formula	symmetry	theory	remark	total spin moment per formula unit [μB]
BiAlV3	R3m	r²SCAN+rVV10	-	0.18
SnCu2O5	P2_1/c	r²SCAN+rVV10	-	0.00
BeRbAs	P6_3/mmc	r²SCAN+rVV10	-	0.00
Gd2CN2O2	P-3m1	PBEsol	other calculations of this phase find no net moment	14.0
CuPN2	Pna21	r²SCANh	-	0.00
ScLaP2O2N4	C2/c	HSE06	-	0.00
FeCoNi	I4mm	LDA	-	4.96
Ge3As2P	C2/m	r2SCAN	-	0.00
ZnNiTb	P-62m	r2SCAN	4f moments left out	0.00
TiZn2ON2	Cmc2_1	HSE06	-	0.00
alpha-MnS	-	vdW-DF3-opt2	in its own antiferromagnetic order	0.00
Pt6Li5P6	Im-3m	r2SCAN	-	0.00
HgNa	Fd-3m	r2SCAN	-	0.00
Al2TiCo	P4/mmm	PBE	-	0.09
CuRh5Sc2B2	P4/mbm	r2SCAN	-	0.00
CaFe2O4-type TiCrNaO4	-	r2SCAN	-	0.00
Th2Sb	I4/mcm	r2SCAN	-	0.00
RbNaGe2I6	P1	r2SCAN	-	0.00
Fe2Mn	C2/m	r2SCAN	-	0.00
NiPtF2	R-3m	r²SCAN+rVV10	-	2.50
Mn8Ca3NaSi8	P4/mmm	PBEsol	-	0.00
Sn3In8Cd4MnAs16	I-4m2	r²SCAN+rVV10	-	0.00
NiFe	Pm-3m	PBE	-	3.55
Ni3Fe4Mn	Pmm2	PBEsol	doubtful; another spin order may be lower	8.38